According to B3LYP, SrPb₂SnTe₃S in Pm, No. 6 (uniaxial [100] strain of +1%) has a calculated energy band gap of 1.6 eV.